Computed values

thortveitite (Sc2Si2O7) by r²SCAN+rVV10 -> computed width of the largest electronic gap close to EF 4.924 eV, computed E_gap (HOMO-LUMO) 4.924 eV
rhombohedral ordered Cs1.5Li1.5As in R-3m by MGGAC -> computed width of the largest electronic gap close to EF 2.207 eV, computed E_gap (HOMO-LUMO) 2.207 eV